## BaZnAl3 intermetallic [I4mm, No. 107]
PET-OMat-S (machine-learned potential) results
volume of the conventional unit cell (Z = 2): 230.6 Å³

## calcium cobalt fluoride CaCoF5 [C2/m, No. 12]
PBEsol results
unit cell volume: 202.6 Å³
number of atoms in the cell: 14